## ordered In0.5Ga0.5P0.25Sb0.75 [P3m1], -0.8% strain applied along the [0001] axis
PET-OMAD-S (machine-learned potential) results
lowest optical phonon frequency at Γ (imaginary shown as negative): 25.57 cm^-1

## BaSrCa2P2O [I4mm], +1% uniaxial strain along [001], other dimensions held
PBEsol results
lowest optical phonon frequency at Γ (imaginary shown as negative): 79.96 cm^-1

## Ag2AlBa2 [Immm]
PET-OMAD-S (machine-learned potential) results
lowest optical phonon frequency at Γ (imaginary shown as negative): 61.96 cm^-1

## Ga2Al4PNAs4 [Cm], +1.5% shear strain between [001] and [010]
PBEsol results
lowest optical phonon frequency at Γ (imaginary shown as negative): 73.21 cm^-1